Computed values

compound, space group, method, magnetization M [μB per atom]
LiSrP, P-62m, DFT-PBE, 0.00